We ran r2SCAN+rVV10 on a film of tetragonal SnF4 (001) on cubic KZnF3 (100) and found that its work of separation is 0.347 J/m2, its minimum distance across the interface d_min is 2.22 angstrom and its interfacial dipole shift is -0.168 eV.
We ran r2SCAN+rVV10 on La4GaSeS2 (P2/m) and found that its reflectivity for light of wavelength 450 nm is 26 %, its reflectivity for light of wavelength 550 nm is 30 %, its reflectivity for light of wavelength 633 nm is 41 % and its reflectivity for light of wavelength 650 nm is 44 %.
When K2Pt(NO2)4Br2 (P21/c) is calculated with r2SCAN, the Pugh ratio (K/G) is 1.75, the longitudinal sound velocity is 3.04 km s⁻¹, the transverse wave speed c_T is 1.73 km s⁻¹, the Debye sound velocity v_D is 1.93 km s⁻¹, the θ_D is 223 K and the κ_L,min is 0.55 W m⁻¹ K⁻¹.
When C14H13Cl2NO2S (P-1) is calculated with r2SCAN+rVV10, the 2p orbital population per N atom (occupied states) is 3.9, the centre of gravity of the occupied N 2p states with respect to the top of the valence band is -5.28 eV, the 3p orbital population per S atom (occupied states) is 1.5, the centre of gravity of the occupied S 3p states with respect to the top of the valence band is -7.35 eV, the 3p orbital population per Cl atom (occupied states) is 5.0 and the centre of gravity of the occupied Cl 3p states with respect to the top of the valence band is -3.15 eV.
When Zn3S2Se (Cmc21) is calculated with SevenNet-l3i5 (machine-learned potential), the softest optical mode frequency at q = 0 (negative if unstable) is 64.54 1/cm.
When Ca2CoIr3 (R-3m) is calculated with r2SCAN, the Co–Ir nearest-neighbor distance is 2.59 angstrom and the Ca–Ir nearest-neighbor distance is 3.04 angstrom.
When Zn11CuLa (C2/m) is calculated with r2SCAN, the bulk modulus B is 92 GPa.
We ran HSE06+BSE on CsKH2Cl4 (I422) and found that its binding energy E_bind of the lowest momentum-direct exciton is 1.025 eV, its E_X (lowest bright state) is 5.504 eV and its n(589 nm) with excitonic effects is 1.746.
We ran HSE06 on NiVO4 (Imma) and found that its maximum magnitude of the atomic-sphere moment μ(Ni) is 0.91 μB.
We ran the study of adsorption in HSE06+D4 (starting from r2SCAN's structures) on the (100) surface of lautite (CuAsS) (Pnma) (remark: at this coverage) and found that its hydrogen adsorption energy E_ads at the HSE06-D4 level is 0.47 eV and its HSE06-D4 adsorption energy of H relative to that of S is -0.06 eV.
We ran r2SCAN with HSE06 band edges on a nitrogen substitutional on selenium in ScSe2 (C2/m) (Wyckoff 4i, x = 0.19, y = 0, z = 0.72, growth conditions giving the defect its lowest formation energy) (remark: further charges may be stable) and found that its formation energy with the Fermi level at midgap is 2.31 eV.
We ran r2SCAN+rVV10 on FePd2O6 (P-31m) and found that its hole effective mass in the ab plane is 3.9 m_0 and its hole effective mass along the c axis is 4.2 m_0.
We ran r2SCAN+U+rVV10 on Mn2NaFr3Cl8 (P-3m1) and found that its hole effective mass in the ab plane is 3.5 m_0.
We ran r2SCAN on Ba2PtAg (Amm2) and found that its spectral width of the indefinite-permittivity range is 0.00 eV and its mean imaginary dielectric constant ε₂ due to interband transitions at wavelengths of 800 to 2500 nm is 9.7.
We ran r2SCAN + SOC on p-type conduction in ZrCl (R-3m) (remark: The undoped crystal's own electrons and holes change the coefficient by 10 μV/K or more up to 10²⁰ per cm³ at 300 K, up to 10²⁰ at 600 K and up to 10²¹ at 900 K, and the second set's often at heavier doping and lower temperature too. Those values, of which some even have their sign reversed, hang on the overlap, and on giving electrons and holes the same relaxation time. r2SCAN can close a real gap. HSE06 gives these bands no gap) and found that its thermoelectric power at 600 K and a carrier density of 1e+18 cm⁻³ is -44 uV/K, its thermoelectric power at 600 K and a carrier density of 1e+19 cm⁻³ is -43 uV/K, its thermoelectric power at 600 K and a carrier density of 1e+20 cm⁻³ is -37 uV/K and its thermoelectric power at 600 K and a carrier density of 1e+21 cm⁻³ is 24 uV/K.
We ran HSE06 on AlAg2TlSe4 (I-4) and found that its computed minimum direct band gap is 1.02 eV, its computed band gap with SOC is 0.95 eV and its computed minimum vertical band gap in the presence of SOC is 0.95 eV.